Calculated properties

When BaZn<sub>2</sub>B<sub>3</sub>As<sub>2</sub>N<sub>3</sub> (space group P321) is calculated with r2SCAN, the unit cell volume (11 atoms) is 185.0 Å³ and the volume per atom is 16.82 Å³.
When Cu2 Pr1 Si2 (space group I4/mmm) is calculated with r2SCAN, the unit-cell volume (10 atoms) is 164.4 Å³.
When Rh<sub>3</sub>Ag<sub>2</sub>Sb (space group P-3m1) is calculated with r2SCAN, the unit-cell volume is 94.75 Å³ and the number of formula units Z is 1.
We ran vdW-DF3-opt2 on C<sub>7</sub>NH<sub>3</sub>S (space group P1) (remark: doubtful: this method may have relaxed the cell to another structure than the given one) and found that its cell volume V is 257.1 Å³, its number of atoms in the cell is 24 and its volume per atom is 10.71 Å³.
We ran r2SCAN on K<sub>3</sub>Cr<sub>2</sub>P<sub>3</sub>S<sub>12</sub> (space group P2<sub>1</sub>/c) and found that its conventional cell volume (80 atoms) is 2182 Å³.
When In<sub>3</sub>GaAl<sub>2</sub>N<sub>4</sub>P<sub>2</sub> (space group C2) is calculated with r2SCAN, the unit cell volume is 384.2 Å³ and the number of formula units Z is 2.
When V<sub>3</sub>MnRe<sub>2</sub>Co<sub>3</sub>Pt<sub>3</sub> (space group P-1) is calculated with r2SCAN (remark: doubtful), the volume of the conventional unit cell is 160.5 Å³ and the number of formula units Z is 1.
We ran MACE-MPA-0 (machine-learned potential) on VWZn (space group P3m1) and found that its unit cell volume (Z = 1) is 43.73 Å³.
When CdGa4P4Se (space group R3m) is calculated with PBEsol, the unit cell volume (hexagonal axes) is 642.7 Å³ and the number of formula units Z is 3.
When Nb<sub>2</sub>C (space group P-3m1) is calculated with r²SCAN+rVV10, the cell volume V (Z = 1) is 42.12 Å³.
We ran r²SCAN+SOC on MoNb<sub>2</sub>Si<sub>3</sub>Ge<sub>3</sub> (space group C2) and found that its cell volume V is 269.2 Å³ and its number of atoms in the cell is 18.
When LaRu3Si2 (space group P6/mmm) is calculated with r2SCAN, the unit cell volume is 100.0 Å³ and the number of atoms in the cell is 6.